Simulation summary

1. Li2MgSn in Fm-3m: DFT (PBE) volume of the conventional unit cell (Z = 4) 298.2 Å³
2. Nb6Ga3N2 in P63/mcm: r2SCAN meta-GGA unit cell volume 330.7 Å³, number of formula units Z 2, volume per atom 15.03 Å³
3. Rb in Im-3m: AM05 conventional cell volume 146.0 Å³, number of atoms in the cell 2
4. MnCoNi6 in P4/mmm: DFT (PBEsol) unit cell volume 85.14 Å³, number of formula units Z 1
5. SrSnNCl in R3m: PET-MAD-S 1.6 (machine-learned potential) unit cell volume (hexagonal axes) 282.8 Å³, number of formula units Z 3
6. Ti4FeCo in F-43m: r2SCAN meta-GGA unit cell volume (96 atoms) 1433 Å³
7. Zn2SiO4 in Cmmm: rigid-ion Morse (force field) cell volume V (Z = 2) 140.3 Å³
8. SrPt2Ge in R-3m: r2SCAN meta-GGA unit-cell volume (hexagonal axes, 12 atoms) 264.4 Å³
9. Zr4Co4Bi3Sb in P-43m: DFT (PBEsol) unit-cell volume (12 atoms) 228.7 Å³
10. Ba3ZrTi2O9 in Pmm2: PET-OMat-S (machine-learned potential) unit cell volume 211.5 Å³, number of formula units Z 1, volume per atom 14.10 Å³
11. Sr2Ag3Zn4Ga in P-4m2: r2SCAN meta-GGA unit cell volume (Z = 1) 214.0 Å³
12. TlAg2CrF8 in P2/m: r2SCAN+U volume of the unit cell 183.2 Å³, number of atoms in the cell 12, volume per atom 15.27 Å³
13. CuTiO2(TeO3) in P-1: r2SCAN+rVV10 unit-cell volume (16 atoms) 212.6 Å³
14. LaHfSb in I4/mmm: r2SCAN meta-GGA unit cell volume 335.2 Å³, number of formula units Z 4
15. RhCu2Al3 in P-3m1: HSE03+SOC cell volume V (Z = 1) 79.22 Å³
16. Zr8Co4SnSb3 in Cm: r2SCAN meta-GGA unit cell volume 634.7 Å³, number of formula units Z 2
17. Pb6Cd2S3Se5 in Pm: PET-OMAD-S (machine-learned potential) unit-cell volume 412.3 Å³, number of formula units Z 1
18. Pd3Au2Al in Cmmm: r2SCAN meta-GGA unit cell volume 373.3 Å³, number of atoms in the cell 24, volume per atom 15.56 Å³
19. BaPtP2 in P2/m: r2SCAN meta-GGA unit cell volume 93.73 Å³, number of formula units Z 1
20. TaPt8 in I4/mmm: EAM (force field) volume of the unit cell (18 atoms) 276.5 Å³
21. Mn3Si in Fm-3m: optB88-vdW volume of the unit cell 177.6 Å³, number of formula units Z 4
22. Cd2Si2Sb3I3 in Cm: rev-vdW-DF2 cell volume V 589.7 Å³, number of atoms in the cell 20
23. A-La2O3: HISS volume of the conventional unit cell (5 atoms) 81.41 Å³, volume per atom 16.28 Å³
24. CuAl7 in Pmmm: HSE12s volume of the unit cell 125.7 Å³, number of formula units Z 1
25. Ti5Al4 in P63/mcm: EAM (force field) cell volume V (18 atoms) 325.4 Å³
26. Cu2GeSTeSe in P21: PBE0-1/3+SOC cell volume V (12 atoms) 266.8 Å³
27. HfTi2Au9 in P-3m1: r2SCAN+D3(BJ) cell volume (12 atoms) 210.7 Å³, volume per atom 17.55 Å³
28. MgZn2As2 in I41/acd: r2SCAN+rVV10 volume of the conventional unit cell 3366 Å³, number of formula units Z 32
29. ZrNb2WP4 in Pmm2: optB86b-vdW cell volume (Z = 1) 128.7 Å³, volume per atom 16.08 Å³
30. ScZnGa5 in P4/mmm: BEEF-vdW volume of the unit cell 131.5 Å³, number of formula units Z 1
31. Cu3Au-type Cu3Pt: PET-OMAD-S (machine-learned potential) unit cell volume (Z = 1) 49.28 Å³, volume per atom 12.32 Å³
32. In3Ga2Al3P7N in Cm: PET-OMat-S (machine-learned potential) unit cell volume (Z = 2) 682.0 Å³